DFT results

LAK run on NaCl-type strontium monoselenide finished: conventional cell volume (8 atoms) = 253.2 Å³
GGA-PBEsol run on TaTiCN (P4/mmm) finished: conventional cell volume (Z = 1) = 40.66 Å³, volume per atom = 10.16 Å³